Calculated properties

With r²SCAN+rVV10, we obtain for La₅SSb₄ [I4/m, No. 87] a cell volume V (Z = 2) of 658.8 Å³ and a volume per atom of 32.94 Å³.
Calculations on Ba₂O₆PbTi [P4/mmm, No. 123] with PBEsol yield a cell volume V (10 atoms) of 142.0 Å³.
Calculations on Al₃Cu₂Sr₄ [C2/m, No. 12] with r2SCAN yield a volume of the unit cell (Z = 2) of 509.8 Å³.
With PBEsol, we obtain for NiPtSi₂Sm [I4mm, No. 107] a cell volume V (10 atoms) of 163.8 Å³ and a volume per atom of 16.38 Å³.